Computed values

With PET-MAD-S 1.6 (machine-learned potential), we obtain for In4 P1 Sb3 in P4̄m2 a unit cell volume of 259.5 Å³, a number of formula units Z of 1 and a volume per atom of 32.43 Å³.